Fr2KMn2F7 (I4/mmm, tetragonal) / r²SCAN+U / average partial charge on francium by Bader partitioning 0.92 e / average partial charge on potassium by Bader partitioning 0.91 e / average partial charge on manganese by Bader partitioning 1.64 e / average partial charge on fluorine by Bader partitioning -0.86 e